Calculated properties

| compound | symmetry | system | functional | remark | result |
|---|---|---|---|---|---|
| monoclinic BaGeS4Si | P21/m | fluorine dopant on a sulfur site, site 4f at 0.29 0.5 0.59, in the growth that favours it most | r2SCAN+rVV10 with HSE06 band edges | - | formation energy (EF = Eg/2) 1.01 eV |
| orthorhombic Ru6ScTi5 | Immm | - | r2SCAN | - | elastic tensor component C44 85.0 GPa; elastic tensor component C55 154 GPa; elastic tensor component C66 84.7 GPa |
| rhombohedral Cd6HgS3Te4 | R3m | neutral vacant sulfur site (site 3 of 3), 42-atom cell, from the pure elements | r2SCAN | - | ΔEf 2.88 eV |
| BaCr4S7 | P21/c | - | r2SCAN | - | barium electric field gradient (Vzz) 5.06 ×10²¹ V/m²; asymmetry parameter η of the Ba EFG tensor 0.18; magnitude of e²qQ/h at the Ba site 28.9 MHz; highest Ba NQR frequency 14.5 MHz |
| monoclinic K2Li2Se4Sn | C2/m | - | PBEsol | doubtful | hole effective mass (harmonic mean over directions) 0.529 m_0 |
| hexagonal F3Y | P63/m | zirconium dopant on an yttrium site, in the growth that favours it most | r2SCAN with HSE06 band edges | - | formation energy E_f of the defect with charge +1 for a Fermi level at the top of the valence band -6.52 eV; formation energy E_f of the defect with charge 0 for a Fermi level at the top of the valence band 1.11 eV; formation energy E_f of the defect with charge -1 for a Fermi level at the top of the valence band 10.28 eV; formation energy E_f of the defect with charge -2 for a Fermi level at the top of the valence band 19.82 eV; formation energy E_f of the defect with charge -3 for a Fermi level at the top of the valence band 29.78 eV |
| hexagonal B2Pt6Y | P6/mmm | - | r2SCAN | - | distance between the nearest platinum and boron atoms 2.13 Å; distance between the nearest yttrium and platinum atoms 3.09 Å |
| orthorhombic Au6CuPd5 | Cmmm | - | r2SCAN | - | C_abs/V of a small sphere in water (400–700 nm) 21 μm²/μm³; C_abs/V of a small sphere in water (700–1350 nm) 4.3 μm²/μm³ |